formula & symmetry & method & energy above hull [meV/atom] & cohesive energy [eV/atom] & states at Fermi level [per eV per atom] & unenhanced Sommerfeld coefficient [mJ/(mol K²)] & density [g/cm³] \\
\hline
GaZr4S8 & F-43m & r2SCAN & 43 & 5.41 & 0.50 & 15.2 & 4.00 \\